Simulation summary

C4H22Cl3NdO10 in P-1 by r2SCAN+rVV10 => C45 -3.0 GPa, C46 -1.8 GPa, C56 1.3 GPa
Cu2CdGeTe2S2 in C2 by r2SCAN => C11 94.0 GPa, C12 51.8 GPa, C13 39.2 GPa, C22 85.2 GPa, C23 52.6 GPa, C33 94.3 GPa
Hg4SiS6 in Cc by r2SCAN => C11 63.8 GPa, C12 30.4 GPa, C13 25.9 GPa, C22 65.1 GPa, C23 28.5 GPa, C33 66.4 GPa
Cs4Pr6OsI13 in C2/m by r2SCAN+rVV10 => C44 10.2 GPa, C55 7.9 GPa, C66 10.7 GPa, C15 1.6 GPa, C25 0.9 GPa, C35 -0.1 GPa
UIr3 in Pm-3m by r2SCAN => C11 442 GPa, C12 191 GPa, C44 141 GPa
V2Co3Rh3 in Pmmm by r2SCAN => C11 303 GPa, C12 195 GPa, C13 171 GPa, C22 295 GPa, C23 166 GPa, C33 274 GPa
Ag5AuF4 in Cm by r2SCAN => C44 15.0 GPa, C55 15.2 GPa, C66 1.8 GPa, C15 8.3 GPa, C25 -1.8 GPa, C35 10.6 GPa
SrGa2Al3 in C2/m by r2SCAN => C46 13.4 GPa
Gd(NO3)(OH)2 in P21 by r2SCAN+rVV10 and HSE06 => C44 27.9 GPa, C55 24.7 GPa, C66 51.2 GPa, C15 -6.8 GPa, C25 1.6 GPa, C35 -13.7 GPa
K2CeAlSi4O12 in C2/c by r2SCAN+U => C46 1.3 GPa
BaAsSe2 in C2 by r2SCAN+rVV10 => C44 6.0 GPa, C55 14.9 GPa, C66 2.3 GPa, C15 -4.6 GPa, C25 -1.6 GPa, C35 3.2 GPa
Nb9MoO25 in C2 by r2SCAN+U => C46 0.1 GPa
ZnAlPS in R3m by r2SCAN => C11 150 GPa, C12 53.0 GPa, C13 44.3 GPa, C33 164 GPa, C44 38.7 GPa, C14 -14.3 GPa
Zr2PdN in Cmcm by r2SCAN => C44 49.1 GPa, C55 90.1 GPa, C66 45.2 GPa
Na2CoCl4 (sodium tetrachlorocobaltate(II)) in Pnma by r2SCAN+U => C11 25.1 GPa, C12 13.4 GPa, C13 14.3 GPa, C22 26.6 GPa, C23 14.8 GPa, C33 41.0 GPa
ScGe (scandium monogermanide) in Pnma by r2SCAN => C11 168 GPa, C12 68.2 GPa, C13 50.0 GPa, C22 193 GPa, C23 38.8 GPa, C33 203 GPa